Calculated properties

Within GGA-PBEsol, Sb1 Sr1 Ti1 (space group I4/mmm, No. 139) is found to have a unit-cell volume (Z = 4) of 319.9 Å³.
Pb1 Pd2 Sm1 (space group P6<sub>3</sub>/mmc, No. 194) was studied in r²SCAN, where its cell volume V equals 171.5 Å³ and its number of formula units Z equals 2.